Calculated properties

| Formula | Symmetry | System | Method | Remark | Result |
|---|---|---|---|---|---|
| trigonal thallium chromium osmium oxide TlCrOsO₆ | P312, #149 | - | DFT (r2SCAN) | - | partial DOS of Tl 6s states at EF per eV and Tl atom 0.072; partial DOS of Tl 6p states at EF per eV and Tl atom 0.055; partial DOS of Cr 3d states at EF per eV and Cr atom 0.51; partial DOS of Os 5d states at EF per eV and Os atom 0.99; partial DOS of O 2p states at EF per eV and O atom 0.20 |
| monoclinic C₁₀H₆N₂O₄ | C2/c, #15 | - | hybrid DFT (HSE06) | - | calculated VBM–CBM gap 3.42 eV |
| SrAg2RhF8 | P2/m | - | DFT (r2SCAN) | - | ħω_p 0.97 eV; root-mean-square Fermi velocity 1.13 ×10⁵ m/s; interconnect figure of merit ρλ 65.2 ×10⁻¹⁶ Ω m²; minimum plasma frequency 0.73 eV; maximum plasma frequency 1.13 eV; ρλ product along the best axis 53.1 ×10⁻¹⁶ Ω m² |
| monoclinic Ge₂SbTe₄ | C2/m, #12 | (110)-oriented surface, 3.9 Å slab | DFT (r2SCAN) | - | density of states within about 0.2 eV of the Fermi energy 0.478 states/eV per atom |
| La3PbC | Pm-3m | - | PBEsol+SOC | - | temperature coefficient of resistance (TCR) at room temperature 0.36 % per K; 77 K resistivity 21 μΩ-cm; ρ_wire (8 nm, 300 K, best of three axes) 140 μΩ-cm; current-weighted electron mean free path at room temperature 2.5 nm; τ_Drude (300 K) 5.3 fs; electronic part of the thermal conductivity at room temperature derived from the electrical resistivity via the W–F law 6.2 W/(m·K) |
| monoclinic HgAsS₂Br | P2₁/m, #11 | - | r2SCAN+rVV10 | - | electron m* (∥ b) 0.065 mₑ; electron mass 3° off the c-axis 0.94 mₑ; electron eff. mass (3° off the (100) normal) 14 mₑ |
| Ag2InGaSe4 | I-4 | - | r2SCAN+rVV10 | - | electron effective mass in the ab plane 0.097 mₑ; effective electron mass in the c direction 0.085 mₑ |
| orthorhombic AgBi₃ intermetallic | Imm2, #44 | - | r2SCAN+rVV10 | - | calculated Eg (with SOC) 0.00 eV |
| monoclinic ordered In₀.₅Ga₀.₅Al₂Bi₂P | Cm, #8 | - | DFT (r2SCAN) | - | formation energy from the elements -0.12 eV per atom |
| monoclinic NbW₄ intermetallic | C2/m, #12 | - | DFT (r2SCAN) | - | volume 16.2 Å³/atom |
| monoclinic AuSbTe | C2/c, #15 | - | r2SCAN+rVV10 | - | density 9.09 g/cm3; decomposition energy (negative if stable) -37 meV per atom; cohesive energy of the solid 3.16 eV per atom |
| hexagonal titanium germanide Ti₂Ge | P6̄2m, #189 | - | DFT (r2SCAN) | - | r2SCAN electron-phonon resistivity at room temperature in the lowest-resistivity direction 16.21 μΩ-cm |
| Bi2MnBr8 | C2/m | - | r2SCAN+U+rVV10 shifted to the HSE06 gap | - | n∞ 2.31; ε_inf 5.33; n at 589 nm 2.44; zero-frequency electronic birefringence Δn(0) 0.186; birefringence at 589 nm 0.217; Vd 13 |
| SrZnIrO5 | C2/c | - | DFT (r2SCAN) | - | abs(CQ) for Zn 11.7 MHz; Zn NQR frequency ν_NQR (highest line) 3.49 MHz |
| YAg2Au8 | C2/m | - | DFT (r2SCAN) | - | density of states at the Fermi level 0.27 per eV per atom |
| trigonal TiWAl₁₀ intermetallic | P312, #149 | - | PET-OMat-S (machine-learned potential) | - | GH 76.31 GPa; VRH-averaged elastic modulus E 184.6 GPa; C11 187.1 GPa; C12 56.18 GPa; C13 63.28 GPa; C33 218.2 GPa |
| amorphous Si25Ge22Te53 | - | - | r2SCAN+rVV10 | a learned potential made the glass; this method failed its lab check; its conductivities tend to be low | Allen-Feldman thermal conductivity at room temperature 0.138 W/(m·K); thermal diffusivity coefficient at room temperature 0.114 mm²/s |
| cubic PtIn₆Ge₂O₉ | Fm3̄m, #225 | - | DFT (r2SCAN) | - | rate of change of the top mode's frequency with pressure 5.8 cm-1/GPa; Gruneisen parameter of the highest phonon mode 1.06; min. Grüneisen γ (modes ≥ 50 cm-1) 0.6; K 140 GPa |
| tetragonal strontium iridium indium silicide Sr₂Ir₂InSi | P4mm, #99 | - | DFT (r2SCAN) | - | elastic constant C11 154 GPa; elastic constant C12 44.8 GPa; elastic constant C13 25.9 GPa; elastic constant C33 50.3 GPa; elastic constant C44 28.2 GPa; elastic constant C66 65.2 GPa |
| rhombohedral La₄Sc intermetallic | R3̄m, #166 | - | DFT (PBEsol) | - | frequency of the lowest Γ-point optical mode (negative values denote imaginary frequencies) 31.96 cm-1 |
| magnesium oxide | - | vacancy-mediated Li diffusion on the Mg sublattice, q=-3 | hybrid DFT (HSE06) | The guest and the vacancy have formal charges of one sign, so they may repel, and be kept together only by the definition; this method missed its lab check | migration energy Em for 3D transport 1.38 eV |
| rhombohedral InGa₂BSb₄ | R3m, #160 | - | DFT (PBEsol) | - | C33 120.1 GPa; C44 27.27 GPa; polycrystalline Poisson's ratio ν (Hill average) 0.275; Vickers hardness (empirical model) 4.393 GPa; longitudinal acoustic velocity (polycrystalline average) 4.042 km/s; S-wave velocity of the polycrystalline material 2.252 km/s |
| cubic cobalt germanide Co₃Ge | Fm3̄m, #225 | - | DFT (r2SCAN) | - | elastic constant C11 260 GPa; elastic constant C12 168 GPa; elastic constant C44 120 GPa |
| orthorhombic monoammine yttrium borohydride | Cmc2₁, #36 | - | r2SCAN+rVV10 | - | calculated VBM–CBM gap 5.08 eV |